Calculations on a (0 1 0)-oriented surface of Ba₄SiCl₄ (C2/m, #12) (9.3 Å film) with hybrid DFT (HSE06) yield an E_vac − E_CBM of 1.7 eV.